First-principles data

According to r2SCAN, orthorhombic WMoNiB2 [Imm2, orthorhombic] has an interband ε2 (3 eV) of 17 and an interband ε2 (5 eV) of 13. At the r2SCAN level, rhombohedral YNi2Cu [R-3m, rhombohedral] shows an interband ε2 (0.5 eV) of 71, an interband ε2 (0.75 eV) of 52, an interband ε2 (1 eV) of 21, an interband ε2 (1.25 eV) of 21, an interband ε2 (1.5 eV) of 24 and an interband ε2 (2 eV) of 18. At the r2SCAN level, orthorhombic SrNi10P6 [Pnma, orthorhombic] shows an interband ε2 (0.5 eV) of 74, an interband ε2 (0.75 eV) of 54, an interband ε2 (1 eV) of 41, an interband ε2 (1.25 eV) of 32, an interband ε2 (1.5 eV) of 29 and an interband ε2 (2 eV) of 17. At the r2SCAN level, orthorhombic Y2NiRuZn [Imm2, orthorhombic] shows an interband ε2 (0.5 eV) of 65, an interband ε2 (0.75 eV) of 51, an interband ε2 (1 eV) of 35, an interband ε2 (1.25 eV) of 27, an interband ε2 (1.5 eV) of 20 and an interband ε2 (2 eV) of 18. At the r2SCAN level, YMg11Ni [C2/m] shows an interband ε2 (3 eV) of 7.9 and an interband ε2 (5 eV) of 1.8. At the r2SCAN level, tetragonal PaSnN [P4/nmm, tetragonal] shows an interband ε2 (3 eV) of 12 and an interband ε2 (5 eV) of 9.5. According to r2SCAN, orthorhombic Sr2Zn5Sn [Cmcm, orthorhombic] has an interband ε2 (3 eV) of 11 and an interband ε2 (5 eV) of 4.4. According to r2SCAN, hexagonal BaCu3Zn2 [P6/mmm, hexagonal] has an interband ε2 (3 eV) of 9.0 and an interband ε2 (5 eV) of 4.0. According to r²SCAN+U, tetragonal SrCaFeO4 [I4mm, tetragonal] has an interband ε2 (0.5 eV) of 3.6, an interband ε2 (0.75 eV) of 2.4, an interband ε2 (1 eV) of 1.9, an interband ε2 (1.25 eV) of 1.1, an interband ε2 (1.5 eV) of 0.97 and an interband ε2 (2 eV) of 1.2. According to r2SCAN, tetragonal YbZnGaAl2 [I4mm, tetragonal] has an interband ε2 (0.5 eV) of 76, an interband ε2 (0.75 eV) of 52, an interband ε2 (1 eV) of 31, an interband ε2 (1.25 eV) of 33, an interband ε2 (1.5 eV) of 17 and an interband ε2 (2 eV) of 23. According to r2SCAN, tetragonal Ni2Sc3B2N3 [I4/mmm, tetragonal] has an interband ε2 (3 eV) of 9.3 and an interband ε2 (5 eV) of 6.0. According to r2SCAN, tetragonal Zr2Pt9Ge [P4/mmm, tetragonal] has an interband ε2 (0.5 eV) of 15, an interband ε2 (0.75 eV) of 17, an interband ε2 (1 eV) of 24, an interband ε2 (1.25 eV) of 41, an interband ε2 (1.5 eV) of 35 and an interband ε2 (2 eV) of 33.